Calculated properties

| crystal | space group | theory | result |
|---|---|---|---|
| KCaWNbO6 | F-43m | r2SCAN | unit cell volume 499.8 Å³; number of atoms in the cell 40 |
| Ti5Te4 | I4/m | r2SCAN | cell volume 390.4 Å³; number of formula units Z 2 |
| BaSrO₂ | R3̄m, #166 | r2SCAN+rVV10 | unit cell volume (hexagonal axes) 227.0 Å³; number of formula units Z 3 |
| AlSb | F4̄3m, #216 | MACE-MPA-0 (machine-learned potential) | cell volume V 239.3 Å³; number of atoms in the cell 8 |